1. orthorhombic antimony trisulfide: rVV10 unit cell volume (20 atoms) 509.6 Å³, volume per atom 25.48 Å³
2. ZrMoN (zirconium molybdenum nitride) (P4/nmm, #129): r2SCAN unit cell volume 80.76 Å³, number of formula units Z 2, volume per atom 13.46 Å³